crystal & space group & functional & result \\
\hline
Sn2Sb2Te3Se2 & P-3m1 & r2SCAN+rVV10 & unit-cell volume (9 atoms) 273.2 Å³ \\
Fe3Co3Cu4 & P3m1 & MACE-MPA-0 (machine-learned potential) & volume of the conventional unit cell 117.0 Å³; number of atoms in the cell 10 \\
Cu2MnSnS4 & Fmm2 & SevenNet-0+D3(BJ) (machine-learned potential) & volume of the conventional unit cell (Z = 4) 629.3 Å³; volume per atom 19.66 Å³ \\
Cu3Co3O8 & C2/m & r2SCAN+U & unit cell volume 262.9 Å³; number of atoms in the cell 28 \\
MgZrSb2 & R-3m & DFT-PBEsol & unit cell volume (hexagonal axes) 300.2 Å³; number of atoms in the cell 12 \\
Sn2SiS3Se3 & P3m1 & r2SCAN+D3(BJ)-ATM & unit cell volume (Z = 1) 209.7 Å³ \\
K3CuMg2Cl9 & C2/m & DFT (r2SCAN) & volume of the conventional unit cell 720.0 Å³; number of formula units Z 2 \\
Pt2Bi3 & R-3 & DFT (r2SCAN) & conventional cell volume (hexagonal axes) 764.4 Å³; number of atoms in the cell 30 \\
Cs4PbF6 & R-3c & DFT (r2SCAN) & conventional cell volume (hexagonal axes) 1647 Å³; number of atoms in the cell 66 \\
BaPdZn2Si & I4mm & DFT (r2SCAN) & conventional cell volume (Z = 2) 206.3 Å³ \\
MgZnSi2SbP3 & P1 & DFT-PBEsol & cell volume V 172.5 Å³; number of formula units Z 1 \\
SrLi & Pm-3m & PBE+SOC & volume of the unit cell 73.65 Å³; number of formula units Z 1; volume per atom 36.83 Å³ \\